When niobium trialuminide in contact with AlGaN2(10-10) is calculated with r2SCAN with HSE06 band edges (remark: this method failed its lab check), the electron barrier is 1.73 eV and the hole barrier is 2.45 eV. When K2NaMoF6 (Fm-3m) is calculated with HSE06, the sizes of the largest moments within atomic spheres (Mo) is 1.72 μB. We ran r2SCAN on CaLa4Mg2 (R-3m) and found that its nearest neighbours (La–La) is 3.32 Å, its nearest neighbours (La–Mg) is 3.37 Å and its nearest neighbours (Ca–Mg) is 3.49 Å. When Zr5NbC5 (C2/m) (+0.75% uniaxial strain along [001]) is calculated with HSE06, the density of states within about 0.4 eV of the Fermi level is 0.257 states/eV per atom, the energy relative to the unstrained cell is 0.915 meV/atom and the uniaxial stress, positive in tension is 2.862 GPa. We ran r2SCAN on GdScO3 (Imma) and found that its electron effective mass is 23.00 m_e. When In on Ga's site in InGaO3 (R-3) (in the growth that favours it most) is calculated with r2SCAN with HSE06 band edges, the formation energy with Fermi level in mid gap is 0.37 eV. When K2AcBiS4 (P2/m) is calculated with r2SCAN shifted to the HSE06 gap+SOC, the calculated onset above band gap is 0.21 eV, the onset of direct absorption at 10 per μm is 2.83 eV, the direct absorption at 589 nm is 0.00 per μm and the efficiency of an ideal solar cell 0.5 μm thick by direct absorption is 12.1 %. When a Cu monovacancy (V_Cu) in AgCu2AsS4 (I-42m) is calculated with HSE06, the transition level above valence band (0/-1) is 0.04 eV and the transition level below conduction band (0/-1) is 1.16 eV. We ran HSE06+SOC on electrons in Ga4BiAs3 (Amm2) and found that its highest power factor over relaxation time (300 K) is 4.0 ×10¹⁰ W/(m K² s), its highest power factor over relaxation time (600 K) is 16 ×10¹⁰ W/(m K² s) and its highest power factor over relaxation time (900 K) is 35 ×10¹⁰ W/(m K² s). When TlSbF4 (C2) (+1% biaxial strain in the (001) plane) is calculated with WC, the calculated band gap is 4.3 eV. When a (1 1 4)-oriented MgCdS2 surface (P-4m2) (MgCdS2-terminated, with MgCdS2 beneath, from the bulk band edges) is calculated with r2SCAN, the surface electron affinity is 4.0 eV. When Fe6B2P (Immm) is calculated with r2SCAN, the mean Bader charge (Fe) is 0.37 e, the mean Bader charge (B) is -0.68 e and the mean Bader charge (P) is -0.89 e. When HgMn5Br12 (C2/m) is calculated with r2SCAN+U+rVV10, the Curie Weiss temperature is 8.8 K. When BaAgCl6 (C2/m) is calculated with PET-MAD-S 1.6 (machine-learned potential), the shear modulus (Hill average) is 12.98 GPa, the Young's modulus (Hill average) is 33.85 GPa, the Poisson's ratio (Hill average) is 0.304, the longitudinal speed of sound in a polycrystal is 3.568 km/s, the transverse speed of sound in a polycrystal is 1.894 km/s and the elastic Debye temperature is 212.0 K. We ran r2SCAN+rVV10 on amorphous Ge8S83Te9 (remark: a learned potential made the glass) and found that its density is 2.64 g/cm³. When LaYCuAg (P4mm) is calculated with r2SCAN, the wavelength (dip in reflectance) is 520 nm and the reflectance (dip in reflectance) is 42 %. We ran r2SCAN on Er2SiO4S (Cmce) and found that its electron Frohlich coupling is 3.89, its electron polaron binding is 221 meV, its electron polaron mass is 5.1 m_e, its hole Frohlich coupling is 3.05, its hole polaron binding is 171 meV and its mean longitudinal polar phonon is 54 meV. We ran r2SCAN on Fr2AgGa3F12 (R-3m) and found that its electron effective mass is 0.48 m_e. We ran r2SCAN on ScZr4N (P-1) and found that its lattice constant a is 5.604 Å, its lattice constant b is 6.205 Å and its lattice constant c is 7.756 Å. When Pb3Be3S2Se4 (Cm) (+1.5% uniaxial strain along [010]) is calculated with DD-r2SCANH, the onset of strong absorption (10 per μm) is 2.686 eV, the reflectance at 589 nm is 25.29 %, the refractive index at 589 nm is 3.023, the extinction coefficient at 589 nm is 0.016, the refractive index at 193 nm is 2.086 and the extinction coefficient at 193 nm is 2.047. We ran r2SCAN on Na2Sc2RhO6 (C2/m) and found that its electron effective mass is 6.90 m_e. We ran r2SCAN+U on FeTiF6 (P-1) and found that its electrons per atom (filled shells, Fe 3d) is 6.1, its band centre from the valence band top (filled shells, Fe 3d) is -3.37 eV, its electrons per atom (filled shells, Ti 3d) is 1.7, its band centre from the valence band top (filled shells, Ti 3d) is -6.45 eV, its electrons per atom (filled shells, F 2p) is 5.6 and its band centre from the valence band top (filled shells, F 2p) is -5.38 eV. We ran HSEsol on NbC (Cmcm) and found that its density of states within about 0.2 eV of the Fermi level is 0.244 states/eV per atom and its mean Fermi velocity is 7.509 10⁵ m/s. When RbNpSnTe3 (P21/m) is calculated with r2SCAN+rVV10, the calculated least direct gap is 0.56 eV and the calculated band gap with spin-orbit coupling is 0.33 eV.